1. Rb₂Mg₅As₄ in #63, substitutional oxygen on the arsenic site (OAs), site 8f at 0 0.27 0.1, in the growth that favours it most: r2SCAN+rVV10 with HSE06 band edges formation energy ΔEf with the Fermi level at the center of the bandgap 2.31 eV
2. GaAl₃P₄ in #215, phosphorus-on-gallium antisite defect (PGa), in the growth that favours it most: r2SCAN with HSE06 band edges formation energy ΔEf with the Fermi level at the center of the bandgap 1.62 eV